compound; space group; system; functional; remark; result
CaMgB₁₄; Imma; vacant B site (Va_B), site 8h at 0 0.14 0.38; HSE06; -; "ε(-/0) − Ev 1.38 eV; Ec − ε(-/0) 0.40 eV; ε(2-/-) − Ev 1.60 eV"
MgCdO2; Cm; interstitial H; r2SCAN with HSE06 band edges; -; "ε(0/+) − Ev 2.36 eV; Ec − ε(0/+) 0.06 eV"
Na₂PtSe₂(010) surface; Cmc2₁; outermost layer Se, subsurface Na; r2SCAN; -; computed Eg(surface) 0.60 eV
Cs3CrF6; C2/m; -; r2SCAN+U; -; "Bader volume averaged over Cs sites 35.0 Å3; Bader volume averaged over Cr sites 7.5 Å3; Bader volume averaged over F sites 16.0 Å3"
Yb(OH)₂Cl; Pnma; at 300 K; r2SCAN+rVV10; -; "lattice thermal conductivity 4.8 W/(m·K); kL (no isotope scattering) 4.9 W/(m·K); lattice thermal conductivity κL for 100 nm grains 3.5 W/(m·K); phonon thermal diffusivity 2.0 mm²/s; CV 2.43 MJ/(m³ K)"
cubic pyrochlore silver metaantimonate; -; Ag 3d5/2 core-level photoemission; HSE06; -; core-level binding energy referenced to the VBM 363.90 eV
Ni(001)–Pb-terminated PbTiO₃(100) interface; -; -; r2SCAN+rVV10; this method failed a lab check: a work of adhesion's change between two substrates; "work of separation (WoS) 1.26 J/m²; interfacial work of adhesion (bounded above by 2γ of the metal) 1.26 J/m²; equilibrium wetting angle θeq 125 degrees"
C₄H₆N₄O₄; P1̄; -; r2SCAN+rVV10; -; "minimum hydrogen–nitrogen bond distance d_min 1.02 Å; minimum carbon–oxygen bond distance d_min 1.23 Å; minimum oxygen–nitrogen bond distance d_min 1.26 Å; minimum carbon–nitrogen bond distance d_min 1.35 Å"
ZrFeRhSi₂; I4̄m2; -; r2SCAN; -; DOS at the Fermi level 0.56 per eV per atom
zircon-type holmium(III) arsenate; -; p-type carriers; r2SCAN+SOC; -; "absolute Seebeck coefficient S(T = 300 K) at doping level N = 1e+18 cm⁻³ 740 μV K⁻¹; absolute Seebeck coefficient S(T = 300 K) at doping level N = 1e+19 cm⁻³ 542 μV K⁻¹; absolute Seebeck coefficient S(T = 300 K) at doping level N = 1e+20 cm⁻³ 348 μV K⁻¹; absolute Seebeck coefficient S(T = 300 K) at doping level N = 1e+21 cm⁻³ 175 μV K⁻¹"
Rb₃VO₃S; P2₁/m; -; r2SCAN; -; computed energy band gap 3.46 eV
AgAl₃As₂Se₂; P4̄m2; O-for-As substitution (O_As); HSE06; further charges may be stable; "ε(-/+) − Ev 1.27 eV; Ec − ε(-/+) 0.79 eV"
CdHg₄S₂Se₃; Imm2; -; PET-MAD-S 1.6 (machine-learned potential); -; lowest optical phonon frequency at Γ (imaginary shown as negative) 18.98 cm-1
PbZrF6; Cmme; (001) surface, ending in Pb over 4 F; r2SCAN; -; surface energy γ 0.39 J/m²
Mg₃In₂Sn₂; C2/m; -; r2SCAN; -; "EFG Vzz (In) -4.50 ×10²¹ V/m²; electric field gradient asymmetry η at the indium nucleus 0.13; abs(CQ) for In 84.0 MHz; highest zero-field quadrupole resonance frequency of the In nuclei 14.0 MHz; EFG Vzz (Sn) 7.19 ×10²¹ V/m²; electric field gradient asymmetry η at the tin nucleus 0.01"
Ru₇IrO₁₆; Immm; -; HSE06; -; "smallest eigenvalue of the electron effective-mass tensor 0.36 mₑ; density-of-states mass of conduction electrons 1.3 mₑ; Nc at 300 K 3.5e+19 per cm³; hole effective mass mh* 0.82 mₑ; hole effective mass along the lightest direction 0.51 mₑ; effective mass of holes mh along the highest-mass direction 1.5 mₑ"
PaSc; P4/mmm; -; r2SCAN+rVV10; -; mean atomic volume 24.2 Å3/atom
NaZr₂AsTe₂; R3̄m; -; r2SCAN+rVV10; -; "C11 112 GPa; C12 41.8 GPa; C13 36.3 GPa; C33 88.7 GPa; C44 36.0 GPa; C14 -2.2 GPa"
AlAs (aluminium arsenide); -; -; HSE06; -; net spin moment 0.00 μB per atom
BaB2O4; R-3c; -; r2SCAN shifted to the HSE06 gap; -; "lowest photon energy with direct absorption coefficient α_dir ≥ 1 μm⁻¹ 6.85 eV; computed offset of the absorption onset above the band gap 0.66 eV; lowest photon energy with direct absorption coefficient α_dir ≥ 10 μm⁻¹ 8.23 eV; direct absorption coefficient at 589 nm 0.00 per μm; η_max of an ideal 0.5 μm thick solar cell (direct transitions only) 0.0 %"
Mo₂GeB; P6₃/mmc; -; r2SCAN; -; "perceptual lightness L* 75; a* coordinate in CIELAB color space 7; b* 7; CIE 1976 a,b chroma 9"
CaNb₂CN₂; R3̄m; -; r2SCAN; -; net spin moment 0.00 μB per atom
In₃AlAs₄; R3m; -; PBEsol; doubtful: the gap is so narrow that the bands may be crossed or inverted; computed direct band gap 0.102 eV
Ac2AsH2I; P-3m1; -; r2SCAN; -; energy separation between the two highest valence bands 0.27 eV
Ga5Al7; C2/m; -; r2SCAN; -; "minimum gallium–aluminum bond distance d_min 2.80 Å; distance between nearest aluminum atoms 2.81 Å"
Rb₂MnSeS₂; C2/m; -; r2SCAN+rVV10; -; net spin moment 0.00 μB per atom
BaZn(CO₃)F₂; P6₃/m; Al-for-Zn substitution (Al_Zn); r2SCAN with HSE06 band edges; -; "ε(0/+) − Ev 6.06 eV; Ec − ε(0/+) 1.08 eV; ε(-/0) − Ev 6.15 eV; Ec − ε(-/0) 1.00 eV"
C₆H₁₆AuBF₄N₄; C2/c; -; r2SCAN+rVV10; -; effective mass of electrons 0.78 mₑ
C14H10O6U; C2/m; -; r2SCAN and r2SCAN+rVV10; -; highest infrared-active longitudinal optical mode frequency 3208 cm-1
W3P; Pm-3n; -; HSE06; -; DOS near EF (about ±0.2 eV) 0.555 states/eV per atom
Pd3Bi; Pmmn; -; r2SCAN; -; "perceptual lightness L* 81; a* coordinate in CIELAB color space 1; b* 5; CIE 1976 a,b chroma 5"
CsNaMnS₃; Cmcm; -; r2SCAN+rVV10; -; "Cs 5p electron count per atom (filled states) 6.0; occupied Cs 5p band center relative to the Fermi level -7.84 eV; Mn 3d electron count per atom (filled states) 5.4; occupied Mn 3d band center relative to the Fermi level -3.19 eV; S 3p electron count per atom (filled states) 4.9; occupied S 3p band center relative to the Fermi level -2.32 eV"